formula & symmetry & system & functional & result \\
\hline
ScSiSe$_{3}$ & R$\bar{3}$, no. 148 & temperature: 300, bands: hse06, carriers: electrons, doping: 19 & phonons at Γ and the response to a field (r2SCAN+rVV10) & DC dielectric constant specified in the AMSET settings 11.6; effective phonon energy for polar optical scattering 35 meV \\
Au$_{3}$Ca$_{6}$Ge$_{5}$ & Cm, no. 8 & - & r2SCAN & C$_{11}$ 98.4 GPa; C$_{12}$ 39.1 GPa; C$_{13}$ 34.7 GPa; C$_{22}$ 111 GPa; C$_{23}$ 38.3 GPa; C$_{33}$ 106 GPa \\
CeNa$_{2}$Cl$_{5}$ & Cmcm, no. 63 & - & r2SCAN+U & E above hull 68 meV atom⁻¹; crystallographic density D$_{x}$ 2.37 g cm⁻³ \\
FrPtF6 & R-3m & +2% biaxial strain in the (0001) plane, other dimensions held & HSE06 & lowest zone-centre optic mode frequency (negative when imaginary) 33.09 cm^-1 \\
MnBi$_{2}$Se$_{4}$ & C2/m, no. 12 & at 300 K & r2SCAN+rVV10 & frequency at 50% cumulative lattice thermal conductivity for 100 nm grains 33 cm^-1; frequency at 90% cumulative lattice thermal conductivity for 100 nm grains 109 cm^-1 \\
Mg$_{4}$P$_{6}$ON$_{12}$ & I$\bar{4}$3m, no. 217 & - & r2SCAN & largest phonon frequency in the Brillouin zone 1178 cm^-1; maximum longitudinal phonon frequency at the Gamma point 1178 cm^-1; mean phonon frequency 579 cm^-1; Debye temp. (from avg. phonon frequency) 1112 K; largest gap in the phonon spectrum 33 cm^-1; zero-point energy 107.8 meV atom⁻¹ \\
Ga$_{2}$Sr$_{3}$SbO$_{9}$ & P$\bar{3}$m1, no. 164 & - & HSE06 & largest unsigned sphere-projected magnetic moment among oxygen sites 0.30 μB \\
Sr2Mg3Ag2 & C2/m & Au substituting for Mg (next to 4 Ag and 2 Mg), 1 in 12 & MS0 & average DOS within approximately ±0.4 eV of the Fermi level 0.512 states/eV per atom \\
B4PAs2Sb & Cm & Te substituting for As (site 1 of 2), 1 in 12 & r2SCAN & substitutional energy 2.6 eV \\
HgZnCd$_{4}$S$_{6}$ & Cm, no. 8 & - & PBEsol & effective mass of electrons 0.10 mₑ \\
Sn$_{2}$AgLa & Cmcm, no. 63 & - & r2SCAN & real part of the dielectric constant at a wavelength of 633 nm 1.5; optical dielectric constant (imaginary part, 633 nm) 20 \\
BaZnAsF & P4/nmm & As vacancy & r2SCAN with HSE06 band edges & (0/+) CTL above the VBM 0.97 eV; (0/+) CTL below the CBM 0.03 eV \\
HfTa3Ga2 & Fmm2 & - & r2SCAN & bulk elastic modulus 183 GPa \\
C$_{12}$H$_{14}$N$_{4}$O$_{5}$ & P$\bar{1}$, no. 2 & - & r2SCAN+rVV10 & E above hull 176 meV atom⁻¹; cohesive energy 4.91 eV/atom; crystallographic density D$_{x}$ 1.53 g cm⁻³ \\
Ni2IrCu & Cmmm & - & r2SCAN & plasma frequency ω$_{p}$ 5.70 eV; v$_{F}$,rms 3.92 ×10⁵ m/s; bulk resistivity × electron mean free path 6.81 ×10⁻¹⁶ Ω m²; lowest plasma frequency ω$_{p}$ 4.87 eV; largest principal plasma frequency 6.75 eV; ρλ along the most favorable axis 5.20 ×10⁻¹⁶ Ω m² \\
Ho$_{2}$Si$_{4}$CN$_{6}$ & P2$_{1}$/c, no. 14 & boron-for-carbon substitution (B$_{\mathrm{C}}$) & r2SCAN with HSE06 band edges & unpaired electron count at charge 0 1; unpaired electron count at charge -1 0.00 \\